Compound; Space group; Method; Density of states effective mass for electrons [m0]; Effective DOS Nc (T = 300 K) [per cm³]; Energy separation to the next conduction band [eV]; Hole mass [m0]; m*_DOS,h [m0]; 300 K effective density of valence-band states NV [per cm³]
C14H12N2O4Pb; P-1, #2; r²SCAN+rVV10; 4.9; 2.7e+20; 0.01; 27; 11; 9.2e+20
Sr2CaSnTe4; P2/m; r²SCAN+rVV10; 0.68; 1.4e+19; 0.00; 1.2; 1.5; 4.4e+19